| compound | symmetry | theory | result |
|---|---|---|---|
| monoclinic Y₃Al₂Sn₄ | C2/m | DFT (r2SCAN) | electric field gradient Vzz at Al 1.77 ×10²¹ V/m²; EFG asymmetry (Al) 0.65; magnitude of the Al quadrupole coupling constant 6.28 MHz; highest nuclear quadrupole resonance frequency of aluminum 1.76 MHz |
| perovskite CrPuO₃ | - | r²SCAN+U | electric field gradient Vzz at Cr -0.85 ×10²¹ V/m²; EFG asymmetry (Cr) 0.25; magnitude of the Cr quadrupole coupling constant 3.10 MHz; highest nuclear quadrupole resonance frequency of chromium 1.56 MHz |